Simulation summary

* Ta4Nb3W in P4/mmm, no. 123: PET-OMAD-S (machine-learned potential) heat of formation -0.02 eV atom⁻¹
* SrBiO2Br in Cmcm, no. 63: DFT-r2SCAN strontium phonon band centre 130 1/cm, bismuth phonon band centre 117 1/cm, oxygen phonon band centre 390 1/cm, bromine phonon band centre 78 1/cm
* TlRh5S8 in P-1, no. 2, temperature: 600, bands: hse06, carriers: holes, doping: 19: strained cells' levels (r2SCAN, without spin-orbit coupling) DP constant for holes 1.2 eV
* CeNiRhSi2 in P4/nmm, no. 129: DFT-r2SCAN DOS(EF) 0.52 per eV per atom
* K3NaHg2F9 in P-3m1, no. 164: DFT-r2SCAN mean atomic volume 16.9 A^3/atom
* MgGa3Al in Cmce, no. 64: DFT-r2SCAN ε1 at 633 nm -38, dielectric loss factor ε″ at 633 nm wavelength 38
* hilgardite-type Pb2B5O9Br: DFT-r2SCAN Pugh's ductility index (B/G) 1.69, speed of longitudinal sound waves 4.99 km s⁻¹, sound velocity vT (shear mode) 2.87 km s⁻¹, mean acoustic wave velocity 3.18 km s⁻¹, ΘD 406 K, glass limit of κ_lat 1.1 W m-1 K-1
* SrCaSi(100)/InAs(110) junction: r2SCAN+rVV10 W_sep 1.25 J/m², closest atomic contact across the interface 2.39 angstrom, dipole potential step across the interface -2.54 eV
* Ir6Al2B in Fm-3m, no. 225: DFT-r2SCAN lightness in the CIE L*a*b* color space 77, a* (CIELAB colour) -2, b* -11, C* 11
* TmNiAl4 in Cmcm, no. 63: DFT-r2SCAN Ni-site Vzz -2.00 ×10²¹ V/m², η of the EFG at Ni 0.92, Ni quadrupolar coupling constant CQ (absolute value) 7.84 MHz, max. NQR freq. (Ni) 4.44 MHz
* cristobalite-type phosphoryl nitride in I2_12_12_1, no. 24: DFT-r2SCAN (remark: signs depend on the cell's orientation) Pockels coefficient r52 1.68 pm/V, Pockels coefficient r63 1.44 pm/V, Pockels coefficient r41 1.23 pm/V
* P-3m1 PtSe2(0001) on Im-3m Ta(100), fit 2: r2SCAN+rVV10 W_sep 2.93 J/m², closest atomic contact across the interface 2.56 angstrom, contact potential difference Φ(PtSe2) − Φ(Ta) 1.04 eV